First-principles data

compound  space group  theory  result
Sc₆Hf₂₁C₂₅  #166  PBEsol  unit cell volume (hexagonal axes, Z = 3) 1989 Å³
AgAl2Au  Cmmm  PET-OMat-S (machine-learned potential)  unit cell volume (Z = 2) 139.3 Å³
Y2Mg2In  R-3m  r2SCAN  unit cell volume (hexagonal axes) 402.8 Å³; number of atoms in the cell 15
LiRh2Si  Fm-3m  HSE06  unit cell volume (Z = 4) 187.0 Å³
FeF₂  #136  PBE+U  unit cell volume 75.78 Å³; number of formula units Z 2
Rh₃Be₄  #148  r2SCAN  unit cell volume (hexagonal axes) 429.7 Å³; number of formula units Z 6; volume per atom 10.23 Å³
Ti₂MoAl₅  #47  HSE12s  unit cell volume 123.5 Å³; number of atoms in the cell 8
YPt₅  #191  PET-OMat-S (machine-learned potential)  unit cell volume 110.3 Å³; number of formula units Z 1
Hf₄CoP  #97  r2SCAN  unit cell volume 211.5 Å³; number of formula units Z 2
Zn3InAlS6  R3m  rVV10  unit cell volume (hexagonal axes) 694.9 Å³; number of atoms in the cell 33
MgZrZn  #129  HSE12s  unit cell volume (6 atoms) 119.9 Å³
PbSnO2S  Amm2  SevenNet-l3i5 (machine-learned potential)  unit cell volume 174.3 Å³; number of formula units Z 2
PbCaZr₂O₆  #123  MACE-MPA-0 (machine-learned potential)  unit cell volume (Z = 1) 146.4 Å³
CrNi₂Ag  #123  BLYP  unit cell volume (4 atoms) 53.77 Å³; volume per atom 13.44 Å³
anatase-type ZrO₂  #141  SevenNet-l3i5 (machine-learned potential)  unit cell volume (Z = 4) 178.4 Å³
ZrCo4B4  P42/n  r2SCAN  unit cell volume 165.8 Å³; number of atoms in the cell 18
α-GeSe  Pnma  optB88-vdW  unit cell volume (Z = 4) 200.0 Å³
V₅Pd₉P₇  #38  PBE  unit cell volume (Z = 2) 596.4 Å³
HfZr₃S₈  #8  rev-vdW-DF2  unit cell volume 542.4 Å³; number of formula units Z 2
SnSi₅  #119  PBEsol  unit cell volume 266.0 Å³; number of formula units Z 2
Zr₂Te₃  #194  vdW-DF-cx  unit cell volume 264.8 Å³; number of formula units Z 2
InAlPAs  Pmm2  rSCAN  unit cell volume 96.43 Å³; number of formula units Z 1
HfZrO₄  #59  PBEsol  unit cell volume (12 atoms) 132.1 Å³
CeNiAlSi3  Cmcm  MACE-MPA-0 (machine-learned potential)  unit cell volume (Z = 4) 391.6 Å³; volume per atom 16.31 Å³
Al₄B₆O₁₅  #146  r2SCAN  unit cell volume (hexagonal axes, 75 atoms) 734.2 Å³
HfZrC₂  #166  PBE  unit cell volume (hexagonal axes) 153.6 Å³; number of formula units Z 3; volume per atom 12.80 Å³
Li₂Zn₂S₃  #137  r2SCAN  unit cell volume 248.2 Å³; number of formula units Z 2
HfZrZn4  Immm  PBEsol  unit cell volume (12 atoms) 196.8 Å³; volume per atom 16.40 Å³
FeNiB₂  #38  MACE-MPA-0 (machine-learned potential)  unit cell volume 62.62 Å³; number of formula units Z 2
IrRhPt₄Al₈  #10  PBEsol  unit cell volume (14 atoms) 210.6 Å³; volume per atom 15.04 Å³
Ti₂NbRu₄Al  #166  PBE  unit cell volume (hexagonal axes) 353.2 Å³; number of atoms in the cell 24
ScMn2Pt4Ga  Cmmm  PBE  unit cell volume (Z = 2) 248.0 Å³; volume per atom 15.50 Å³